DFT results

r2SCAN+rVV10 predicts that Cs2Li3Br5 (C2/m) has a hole effective mass along the c axis of 0.82 m_0, an effective mass of holes normal to the (100) plane of 5.3 m_0 and an effective mass of holes in the b direction of 5.6 m_0. r2SCAN+U gives Rb2MoCl2F4 (C2/m) an effective mass of holes in the b direction of 7.3 m_0 and a hole effective mass along the c axis of 35 m_0. DFT (r2SCAN) predicts that Mg2VN3 (C2/c) has a hole band mass in a direction inclined at 6° to [001] of 0.34 m_0, a valence-band hole effective mass at an angle of 6° to the reciprocal axis a* of 0.58 m_0 and an effective mass of holes in the b direction of 1.1 m_0. r2SCAN+rVV10 predicts that Rb2TlZnCl5 (I4/mcm) has a mh* (ab plane) of 20 m_0 and a hole effective mass along the c axis of 0.51 m_0. r2SCAN+U+rVV10 gives RbK2TiCl6 (P1) a hole effective mass at 16° from the normal to the ac plane of 14 m_0 and a hole effective mass mh* at 16° to the [10−1] axis of 28 m_0. DFT (r2SCAN) predicts that Rb3AuPb4 (Pmmn) has a hole effective mass along the c axis of 0.31 m_0 and an effective hole mass parallel to a of 0.49 m_0. DFT (r2SCAN) gives BiTa2O6F (Imma) an effective mass of holes in the b direction of 2.9 m_0, a hole effective mass along the c axis of 5.8 m_0 and an effective hole mass parallel to a of 8.9 m_0. r2SCAN+rVV10 predicts that C11H8Br2N4 (Cc) has an effective mass of holes in the b direction of 2.6 m_0 and a hole band mass in a direction inclined at 2° to [001] of 9.8 m_0.